Computed values

SnHg3F6 (space group P2_1/c) was studied in DFT-r2SCAN, where its volume of the unit cell equals 400.6 Å³ and its number of atoms in the cell equals 20. BiPbO2Cl (space group Cmcm) was studied in DFT-HSE06, where its volume of the unit cell (Z = 4) equals 396.8 Å³. Within rSCAN, NiBaAs (space group P-6m2) is found to have a volume of the unit cell of 72.11 Å³ and a number of atoms in the cell of 3. Within PET-OMAD-S (machine-learned potential), RbCuS2 (space group Cmcm) is found to have a volume of the unit cell (16 atoms) of 493.9 Å³. Ta4IrNi7Te8 (space group Cm) was studied in DFT-r2SCAN, where its volume of the unit cell (Z = 2) equals 834.8 Å³ and its volume per atom equals 20.87 Å³. V3HfTa4C6 (space group P1) was studied in DFT-r2SCAN, where its volume of the unit cell equals 165.5 Å³ and its number of formula units Z equals 1. Within DFT-r2SCAN, AuPd2Fe (space group R3m) is found to have a volume of the unit cell (hexagonal axes) of 181.2 Å³ and a number of atoms in the cell of 12. Within r2SCAN+rVV10, C10H8Br2CdCl2N2 (space group P2_1/c) is found to have a volume of the unit cell of 642.0 Å³, a number of formula units Z of 2 and a volume per atom of 12.84 Å³. Within DFT-PBEsol, Ag2AuNi (space group R3m) is found to have a volume of the unit cell (hexagonal axes, Z = 3) of 182.8 Å³. Within DFT-r2SCAN, Pd7Ge2Te (space group I4/mmm) is found to have a volume of the unit cell (20 atoms) of 330.8 Å³. Within DFT-r2SCAN, W6Ta (space group C2/m) is found to have a volume of the unit cell of 226.1 Å³ and a number of atoms in the cell of 14. Within rVV10, PtNiO4 (space group C2/m) is found to have a volume of the unit cell of 132.6 Å³ and a number of atoms in the cell of 12. Ag3SO4Cl (space group P-43m) was studied in DFT-r2SCAN, where its volume of the unit cell (9 atoms) equals 140.0 Å³ and its volume per atom equals 15.55 Å³. Nb6Ba3Si4O26 (space group P-62m) was studied in DFT-r2SCAN, where its volume of the unit cell equals 547.2 Å³, its number of formula units Z equals 1 and its volume per atom equals 14.03 Å³. AuThLa (space group Pnma) was studied in r2SCAN+rVV10, where its volume of the unit cell equals 350.6 Å³ and its number of atoms in the cell equals 12. Al5Fe6W (space group Cmmm) was studied in DFT-r2SCAN, where its volume of the unit cell (24 atoms) equals 292.3 Å³.